Computed values

triclinic BaP8 (barium phosphide) (#2), at 600 K; r²SCAN; wavenumber below which modes carry 50% of the heat in a polycrystal with 100 nm grains: 48 cm^-1; wavenumber below which modes carry 90% of the heat in a polycrystal with 100 nm grains: 158 cm^-1
Mg2HgZn2Se5 (I-4m2), at 300 K; r2SCAN+rVV10; wavenumber below which modes carry 50% of the heat in a polycrystal with 100 nm grains: 69 cm^-1; wavenumber below which modes carry 90% of the heat in a polycrystal with 100 nm grains: 116 cm^-1
orthorhombic Sr5Si2P6 (#55), at 600 K; r2SCAN+rVV10; wavenumber below which modes carry 50% of the heat in a polycrystal with 100 nm grains: 68 cm^-1; wavenumber below which modes carry 90% of the heat in a polycrystal with 100 nm grains: 203 cm^-1
CdBeTe2 (I-42d), at 600 K; r2SCAN+rVV10; wavenumber below which modes carry 50% of the heat in a polycrystal with 100 nm grains: 40 cm^-1; wavenumber below which modes carry 90% of the heat in a polycrystal with 100 nm grains: 119 cm^-1
triclinic RbAu(SO4)2 (#2), at 300 K; r²SCAN; wavenumber below which modes carry 90% of the heat in a polycrystal with 100 nm grains: 410 cm^-1
monoclinic AuIn5Te8 (gold indium telluride) (#5), at 300 K; r2SCAN+rVV10; wavenumber below which modes carry 50% of the heat in a polycrystal with 100 nm grains: 27 cm^-1; wavenumber below which modes carry 90% of the heat in a polycrystal with 100 nm grains: 60 cm^-1
cubic tin diselenide (#227), at 300 K; r2SCAN+rVV10; wavenumber below which modes carry 50% of the heat in a polycrystal with 100 nm grains: 45 cm^-1; wavenumber below which modes carry 90% of the heat in a polycrystal with 100 nm grains: 139 cm^-1
monoclinic Co2(AsO4)Cl (#11), at 300 K; r2SCAN+U; wavenumber below which modes carry 50% of the heat in a polycrystal with 100 nm grains: 67 cm^-1; wavenumber below which modes carry 90% of the heat in a polycrystal with 100 nm grains: 183 cm^-1